{"compound": "LiCrHfSe4 (lithium chromium hafnium selenide)", "space_group": "P2/m, monoclinic", "method": "r²SCAN", "VB1–VB2 splitting in the spin channel of the VBM [eV]": 0.01}
{"compound": "Sr2MnMoO6", "space_group": "I4/m", "method": "r2SCAN+U", "VB1–VB2 splitting in the spin channel of the VBM [eV]": 0.44}
{"compound": "(NH4)2Cu(PO3F)2·2H2O", "space_group": "C2/m, monoclinic", "method": "r2SCAN+rVV10", "VB1–VB2 splitting in the spin channel of the VBM [eV]": 0.66}
{"compound": "Na2LiNiCl6", "space_group": "P1", "method": "r2SCAN+U", "VB1–VB2 splitting in the spin channel of the VBM [eV]": 0.14, "magnitude of the VBM offset between spin channels [eV]": 0.21}
{"compound": "Cl6CoRbSe", "space_group": "P1, triclinic", "method": "r2SCAN+U+rVV10", "VB1–VB2 splitting in the spin channel of the VBM [eV]": 0.38}
{"compound": "Ba2EuV2O8 (barium europium vanadium oxide)", "space_group": "R-3m, rhombohedral", "method": "r²SCAN", "VB1–VB2 splitting in the spin channel of the VBM [eV]": 0.00}
{"compound": "BrCl5K2Tc", "space_group": "I4mm, tetragonal", "method": "r2SCAN+rVV10", "VB1–VB2 splitting in the spin channel of the VBM [eV]": 0.12}
{"compound": "Cl2CuO12Te4Zn4", "space_group": "P-1, triclinic", "method": "r²SCAN", "VB1–VB2 splitting in the spin channel of the VBM [eV]": 0.23}
{"compound": "Gd2O5Se2Zr2", "space_group": "I4/mmm, tetragonal", "method": "r²SCAN", "VB1–VB2 splitting in the spin channel of the VBM [eV]": 0.00}
{"compound": "Cs2Pu(PO4)2", "space_group": "P-3m1", "method": "r²SCAN", "VB1–VB2 splitting in the spin channel of the VBM [eV]": 0.12}
{"compound": "Ba2CrHfO6 (barium chromium hafnium oxide)", "space_group": "I4/mmm, tetragonal", "method": "r2SCAN+U", "VB1–VB2 splitting in the spin channel of the VBM [eV]": 0.00}
{"compound": "Ba2CoO4", "space_group": "Pnma", "method": "r2SCAN+U", "VB1–VB2 splitting in the spin channel of the VBM [eV]": 0.00}
{"compound": "Br2Cl6OsTl3", "space_group": "C2/m, monoclinic", "method": "r2SCAN+rVV10", "VB1–VB2 splitting in the spin channel of the VBM [eV]": 0.06}
{"compound": "CsCuCl2F", "space_group": "Fmmm", "method": "r2SCAN+rVV10", "VB1–VB2 splitting in the spin channel of the VBM [eV]": 0.37}
{"compound": "Tl2CoBr4", "space_group": "P21/m", "method": "r2SCAN+U+rVV10", "VB1–VB2 splitting in the spin channel of the VBM [eV]": 0.02}
{"compound": "Br2CuFRb", "space_group": "P21/m, monoclinic", "method": "r2SCAN+rVV10", "VB1–VB2 splitting in the spin channel of the VBM [eV]": 0.18}